Calculated properties

Calculations on LaAu2ZnGa in I-4m2 with r2SCAN meta-GGA yield a unit cell volume (Z = 2) of 210.0 Å³. With r²SCAN+D4, we obtain for Ag1 Cu1 Li4 Sb2 in R3m, #160 a cell volume V (hexagonal axes) of 398.8 Å³ and a number of atoms in the cell of 24. Calculations on Ru2 Se6 Sr1 in P-31m, #162 with MACE-MPA-0 (machine-learned potential) yield a unit-cell volume (Z = 1) of 214.1 Å³. With r2SCAN meta-GGA, we obtain for Ru3 Ta1 in Pm-3m, #221 a cell volume of 58.28 Å³, a number of formula units Z of 1 and a volume per atom of 14.57 Å³. With EAM (force field), we obtain for hcp Pt in P6_3/mmc, #194 a cell volume V (2 atoms) of 30.48 Å³. With MACE-MPA-0+D3(BJ) (machine-learned potential), we obtain for O12 Si3 Ti1 Zr2 in P2, #3 a conventional cell volume (18 atoms) of 283.8 Å³. With HSE06 hybrid DFT, we obtain for C2 Ge4 Si1 Sn1 in I-4, #82 a unit cell volume (16 atoms) of 276.4 Å³. Calculations on Ce2 Ge2 In1 in P4/mbm, #127 with r2SCAN meta-GGA yield a unit-cell volume (Z = 2) of 251.0 Å³.